First-principles data

[r2SCAN+rVV10] C10H10B2N4 (P21/m): E_hull = 495 meV atom⁻¹, cohesive energy = 4.97 eV per atom, density = 1.34 g/cm^3
[HSE] CaC2-type BaO2: calculated direct gap Eg,dir = 3.820 eV